Computed values

formula & space group & functional & absorption cross section per unit volume of a small sphere in water from 400 to 700 nm [μm²/μm³] & absorption cross section per unit volume of a small sphere in water from 700 to 1350 nm [μm²/μm³] \\
\hline
barium calcium gold silicide BaCaAuSi₃ & Fmmm & r²SCAN & 11 & 5.8 \\
SrPt2Zn2 & I4/mmm & r²SCAN & 17 & 8.6 \\
manganese iron ruthenium silicide MnFeRuSi & F4̄3m & r²SCAN & 9.0 & 4.9 \\
nickel telluride Ni₃Te₄ & C2/m & r²SCAN & 23 & 3.7 \\
scandium platinum indium germanide Sc₂Pt₄InGe & Amm2 & r²SCAN & 15 & 5.0 \\
Tb-Os-Ga compound TbOsGa₃ & Pm3̄m & r²SCAN & 12 & 5.5 \\
francium potassium antimonide FrKSb₃ & Fmmm & r²SCAN+rVV10 & 8.0 & 5.5 \\
strontium palladium phosphide SrPd₁₂P₆ & R3̄m & r²SCAN & 20 & 5.9 \\